## Ba3MgS4 [I-43m]
r2SCAN meta-GGA results
E_f: -2.08 eV/atom

## chalcopyrite BeCN2
r2SCAN meta-GGA results
E_f: -0.47 eV/atom

## TaCrCo2As2 [I-42d]
DFT (PBE) results
calculated band gap: 0.00 eV

## rocksalt MgS [Fm-3m], -1% biaxial strain parallel to (001)
PBE+D3(BJ) results
calculated band gap: 2.65 eV

## rocksalt CaS [Fm-3m], pressure: 1 GPa
DFT (PBEsol) results
average electronic part of the relative permittivity: 5.252
isotropically averaged refractive index n(λ → ∞): 2.292
signed birefringence (n_ε − n_ω): 0.000

## Si2BrF7 [P1]
HSE06 hybrid DFT results
calculated band gap: 6.74 eV

## Sc2TiNi9 [R-3m]
DFT (PBE) results
E_f: -0.35 eV/atom

## Cs3GdCu2S4 [R-3m]
r2SCAN meta-GGA results
calculated band gap: 0.61 eV

## NaMnAs [P4/nmm]
HSE06 hybrid DFT results
calculated smallest direct band-gap energy E_g,dir: 1.72 eV
ρ_calc: 3.96 g/cm^3
observed: density 4.09 g/cm³ (Cu2Sb type, measured density)

## Pt3CdAl2 [P6/mmm]
r2SCAN meta-GGA results
ρ_calc: 11.60 g/cm^3
formation energy with respect to competing phases: 125 meV/atom
atomisation energy per atom: 5.00 eV/atom
electronic DOS g(E_F): 0.28 per eV per atom

## SrPdS2 [P4/mbm]
r2SCAN meta-GGA results
total magnetic moment per atom: 0.00 μB/atom

## KCuMnS3 [Cmcm]
r2SCAN meta-GGA results
ρ_calc: 3.51 g/cm^3
formation energy with respect to competing phases: 33 meV/atom
atomisation energy per atom: 3.67 eV/atom
electronic DOS g(E_F): 0.29 per eV per atom

## Hf3CoPd2Ge3 [Amm2]
SevenNet-0 (machine-learned potential) results
lowest q = 0 optical phonon frequency ν_opt (minus sign if imaginary): 53.17 cm⁻¹

## MgNb2N4 [Cc], compare: mixture
DFT (PBEsol) results
V_0 (PBEsol): 12.19 Å3/atom
PBEsol formation energy: -1.012 eV/atom

## YCoO3 [P2_1/m]
r²SCAN+U results
ρ_calc: 5.73 g/cm^3
formation energy with respect to competing phases: -10 meV/atom

## WBrCl2 [C2/m]
r²SCAN+U+rVV10 results
maximum local moment m_max: 1.90 Bohr magnetons
spontaneous magnetization: 0.00 T
energy by which FM order is favored over the best competing order: -28 meV per magnetic atom

## GaMoO3 [R32]
r²SCAN+U results
E_f: -2.03 eV/atom

## CuAuS4 [P2_1/m]
r²SCAN+rVV10 results
ρ_calc: 5.68 g/cm^3
atomisation energy per atom: 3.48 eV/atom

## HoBi2RhO6 [R3]
r2SCAN meta-GGA results
remark: 4f moments left out
total magnetic moment per atom: 0.00 μB/atom

## PbZnSe2 [R3m], free-standing 2D crystal, number of layers: 1
PET-MAD-S 1.6+D3(BJ) (machine-learned potential) results
cleaving energy: 0.28 J m-2

## Na2HfSe3 [R-3]
r²SCAN+rVV10 results
calculated band gap: 1.93 eV

## Ba2PbSbO6 [Fm-3m]
r2SCAN meta-GGA results
width of the transparency window above the lowest plasmon: 1.36 eV
bandwidth of hyperbolic dispersion: 0.00 eV
chroma in the L*a*b* color space: 14
perceptual lightness L*: 41
a*: -1
colour coordinate b*: -14

## Li2SiF6 [P321], element: Si, hole: whole
r2SCAN meta-GGA results
E(first peak) − E(first inflection): 0.6 eV

## K3Cr4F12 [P2/c]
r²SCAN+U+rVV10 results
maximum local moment m_max: 3.09 Bohr magnetons
spontaneous magnetization: 0.65 T
energy by which FM order is favored over the best competing order: 11 meV per magnetic atom